{"formula": "rock salt calcium sulphide", "case": "electrons", "xc": "HSE06+SOC", "Seebeck coefficient at 900 K (doping 1e+18 per cm³) [μV/K]": -639, "Seebeck coefficient at 900 K (doping 1e+19 per cm³) [μV/K]": -441, "Seebeck coefficient at 900 K (doping 1e+20 per cm³) [μV/K]": -248, "Seebeck coefficient at 900 K (doping 1e+21 per cm³) [μV/K]": -89}
{"formula": "tetragonal ordered Hf₂Sn₀.₅Ge₀.₅", "sg": "P4/mcc, #124", "xc": "r2SCAN", "colour CIELAB (L*)": 73, "colour CIELAB (a*)": 1, "colour CIELAB (b*)": 0.00, "colour CIELAB (C*)": 1}
{"formula": "tetragonal Ti₈NiCd₃", "sg": "P4/mmm, #123", "xc": "r²SCAN+rVV10", "volume [Å³/atom]": 17.1}
{"formula": "monoclinic Y₃ScMg₆", "sg": "P2₁/m, #11", "xc": "r2SCAN", "volume [Å³/atom]": 25.8}
{"formula": "Mg3V2O8", "sg": "Cmce", "xc": "r2SCAN", "shear modulus [GPa]": 71, "Young's modulus [GPa]": 177}
{"formula": "PrNdO2S", "sg": "P3m1", "xc": "r2SCAN", "hole mass (in the ab plane) [m_e]": 1.0, "hole mass (along c) [m_e]": 3.3}
{"formula": "tetragonal SmZnAsO", "sg": "P4/nmm, #129", "xc": "r2SCAN", "formation energy [eV/atom]": -2.03}
{"formula": "monoclinic InAl₂NAs₂", "sg": "Cm, #8", "xc": "PET-MAD-S 1.6 (machine-learned potential)", "remark": "without LO-TO splitting", "highest zone-center phonon [cm-1]": 645}
{"formula": "monoclinic RaSn₂O₂(OH)₂", "sg": "P2₁/m, #11", "xc": "r²SCAN+rVV10", "electron mass within layers [m_e]": 0.78, "electron density of states mass [m_e]": 1.4, "effective density of conduction states at 300 K [per cm³]": 4.1e+19, "distance to the next conduction band [eV]": 0.00, "hole mass [m_e]": 2.0, "hole mass within layers [m_e]": 1.5}
{"formula": "Na2CdSiO4", "sg": "I-4", "xc": "HSE06", "calculated least direct gap [eV]": 4.61, "calculated band gap with spin-orbit coupling [eV]": 4.10}
{"formula": "Ho3Cu3Sb4", "sg": "I-43d", "case": "at 600 K", "xc": "r2SCAN", "lattice thermal conductivity [W/(m K)]": 1.1, "isotopically pure lattice thermal conductivity [W/(m K)]": 1.1, "lattice thermal conductivity in 100 nm grains [W/(m K)]": 0.87, "lattice thermal diffusivity [mm²/s]": 0.57, "isochoric heat capacity [MJ/(m³ K)]": 1.91, "heat capacity weighted anharmonic linewidth percent of frequency": 3.0}
{"formula": "orthorhombic YScSn₂", "sg": "Pmc2₁, #26", "xc": "r2SCAN", "electrons per atom (filled shells, Y 4d)": 2.2, "band centre from the Fermi level (filled shells, Y 4d) [eV]": -2.04, "electrons per atom (filled shells, Sc 3d)": 1.8, "band centre from the Fermi level (filled shells, Sc 3d) [eV]": -1.41, "electrons per atom (filled shells, Sn 5s)": 1.4, "band centre from the Fermi level (filled shells, Sn 5s) [eV]": -7.80}
{"formula": "Sr2ZnTeO6", "sg": "C2/m", "case": "Sb substituting for Zn, 1 in 4", "xc": "optB88-vdW", "remark": "doubtful: it includes the strain energy of another functional's geometry", "substitution energy [eV]": 1.64}
{"formula": "orthorhombic Y₂ZrScP₂", "sg": "Immm, #71", "case": "(001) biaxial strain, ε∥ = +1.6%, ε⊥ = 0", "xc": "HSE06", "calculated band gap [eV]": 0.00}
{"formula": "rhombohedral Bi₂Sn₃Te₆", "sg": "R3̄m, #166", "xc": "r²SCAN+rVV10 shifted to the HSE06 gap", "calculated onset above band gap [eV]": 0.09, "onset of direct absorption at 10 per μm [eV]": 1.08, "direct absorption at 589 nm [per μm]": 120, "efficiency of an ideal solar cell 0.5 μm thick by direct absorption [%]": 16.4}
{"formula": "orthorhombic SrCu₂O₃", "sg": "Cmmm, #65", "xc": "r2SCAN", "volume [Å³/atom]": 13.2}
{"formula": "BaSrMgAs2", "sg": "Cmc21", "case": "holes", "xc": "HSE06+SOC", "highest power factor over relaxation time (300 K) [×10¹⁰ W/(m K² s)]": 6.0, "highest power factor over relaxation time (600 K) [×10¹⁰ W/(m K² s)]": 17, "highest power factor over relaxation time (900 K) [×10¹⁰ W/(m K² s)]": 27}
{"formula": "RbTaSiS5", "sg": "P-1", "xc": "r²SCAN+rVV10", "calculated least direct gap [eV]": 1.11, "calculated band gap with spin-orbit coupling [eV]": 1.10}
{"formula": "monoclinic Mn₅NiSi₆", "sg": "P2₁, #4", "xc": "r2SCAN", "shear modulus [GPa]": 110, "Young's modulus [GPa]": 275}
{"formula": "tetragonal Mg₃InH₂", "sg": "P4mm, #99", "xc": "r2SCAN", "density [g/cm³]": 3.32, "cohesive energy [eV/atom]": 2.15, "states at Fermi level [per eV per atom]": 0.191}
{"formula": "orthorhombic Ba₂MgSi", "sg": "Amm2, #38", "xc": "PBEsol", "bulk modulus [GPa]": 23}
{"formula": "Ba9Pd6O2", "sg": "R-3", "case": "(02-21) surface", "xc": "PBEsol", "surface energy [J/m2]": 0.52}
{"formula": "orthorhombic Hf₂Ru₅B₄", "sg": "Pbam, #55", "xc": "r2SCAN", "interband ε2 (3 eV)": 23, "interband ε2 (5 eV)": 14}
{"formula": "RaSr4Se5", "sg": "C2/m", "xc": "r²SCAN+rVV10", "energy above hull [meV/atom]": 22, "cohesive energy [eV/atom]": 4.63, "density [g/cm³]": 5.01, "formation energy with spin-orbit coupling [eV/atom]": -2.338}
{"formula": "rhombohedral ZnIn₂SnO₆", "sg": "R3, #146", "xc": "PBEsol, with HSE06's band energies", "weighted hole mobility, the mobility times the density-of-states mass to the power 3/2 [cm²/(V s)]": 110, "hole mobility in the basal plane, where the crystal is tetragonal, trigonal or hexagonal [cm²/(V s)]": 2}
{"formula": "tetragonal BaNiSi", "sg": "P4/nmm, #129", "xc": "r²SCAN+rVV10", "nearest neighbours (Ni–Si) [Å]": 2.27, "nearest neighbours (Ba–Si) [Å]": 3.34}
{"formula": "triclinic C₇H₁₃FeNO₉", "sg": "P1̄, #2", "xc": "r²SCAN+U+rVV10 shifted to the HSE06 gap", "calculated onset above band gap [eV]": 0.01, "onset of direct absorption at 10 per μm [eV]": 4.20, "direct absorption at 589 nm [per μm]": 2.1, "efficiency of an ideal solar cell 0.5 μm thick by direct absorption [%]": 17.5}
{"formula": "NaCsSeO4", "sg": "I-4", "xc": "DSH", "calculated smallest direct gap [eV]": 9.273}
{"formula": "orthorhombic BaSbO₂At", "sg": "Cmcm, #63", "xc": "r²SCAN shifted to the HSE06 gap+SOC", "onset of direct absorption at 1 per μm [eV]": 3.21, "calculated onset above band gap [eV]": 0.31, "onset of direct absorption at 10 per μm [eV]": 4.03, "direct absorption at 589 nm [per μm]": 0.00, "efficiency of an ideal solar cell 0.5 μm thick by direct absorption [%]": 2.5}
{"formula": "orthorhombic perovskite strontium plutonate", "xc": "r²SCAN+U", "calculated band gap [eV]": 1.31}
{"formula": "orthorhombic MgZn₂O₃", "sg": "Imm2, #44", "case": "electrons", "xc": "HSE06+SOC", "highest power factor over relaxation time (300 K) [×10¹⁰ W/(m K² s)]": 2.3, "highest power factor over relaxation time (600 K) [×10¹⁰ W/(m K² s)]": 6.2, "highest power factor over relaxation time (900 K) [×10¹⁰ W/(m K² s)]": 11}
{"formula": "orthorhombic Ti₂VO₄", "sg": "Fdd2, #43", "xc": "HSE06", "calculated band gap [eV]": 1.46}